We ran r2SCAN with HSE06 band edges on As on Ga's site in Ga8As7P (F-43m) (site 16e at 0.13 0.13 0.13) (remark: further charges may be stable) and found that its (2+/+) level relative to the valence band maximum is 0.38 eV, its (2+/+) level's depth below the conduction band minimum is 1.12 eV, its (+/0) level relative to the valence band maximum is 0.74 eV and its (+/0) level's depth below the conduction band minimum is 0.75 eV.
When an O monovacancy (V_O) in Y2Mo4O15 (P21/c) (site 4e at 0.28 0.65 0.08) is calculated with r2SCAN with HSE06 band edges (remark: further charges may be stable), the emission bandwidth at 300 K for hole capture by a center of charge +1 is 0.72 eV.
When Sr2PdAu3Al4 (P-4m2) is calculated with PBEsol + SOC, the superconducting pairing gap is 0.095 meV, the London penetration depth λ_L is 55 nm, the coherence length is 800 nm, the renormalized Sommerfeld coefficient γ_0(1 + λ_ep) is 18 mJ/(K² mol of formula units), the N(E_F) for both spins is 0.51 per eV per atom and the Drude plasma frequency is 4.4 eV.
When MnAlCr4S8 (F-43m) is calculated with r2SCAN, the modulus of elasticity in shear is 39.5 GPa, the Young's modulus is 103 GPa, the Poisson ratio (ν) is 0.30, the density is 3.58 g cm⁻³, the inverse volume compressibility is 87.8 GPa and the Ranganathan–Ostoja-Starzewski anisotropy index is 0.23.
When YSc2 (Cm) is calculated with r2SCAN, the volume is 27.8 Å3/atom.
When La5Si2 (C2/c) is calculated with r2SCAN, the La 5d electron count per atom (filled states) is 2.2, the DOS-weighted average of E − E_F over occupied La 5d states is -1.28 eV, the La 4f electron count per atom (filled states) is 0.1, the DOS-weighted average of E − E_F over occupied La 4f states is -1.04 eV, the Si 3p electron count per atom (filled states) is 2.9 and the DOS-weighted average of E − E_F over occupied Si 3p states is -1.77 eV.
We ran r2SCAN shifted to the HSE06 gap + SOC on LaBi3Te6 (P21/m) and found that its n (λ = 589 nm, E at 20° to a) is 4.17, its n (E ∥ b, λ = 589 nm) is 4.30 and its principal refractive index at 589 nm (axis inclined 41° to c) is 4.37.
We ran r2SCAN on Ba4IrO6 (R-3c) and found that its phonon contribution to the Helmholtz free energy (T = 50 K) is 44 meV per atom, its phonon contribution to the Helmholtz free energy (T = 100 K) is 41 meV per atom, its phonon contribution to the Helmholtz free energy (T = 200 K) is 25 meV per atom, its phonon contribution to the Helmholtz free energy (T = 298 K) is 0.0 meV per atom, its phonon contribution to the Helmholtz free energy (T = 600 K) is -117 meV per atom and its phonon contribution to the Helmholtz free energy (T = 1000 K) is -330 meV per atom.